Computed values

crystal  space group  method  calculated band gap [eV]
NaPO3NH3  P63  GW (G0W0 from r2SCAN)  8.79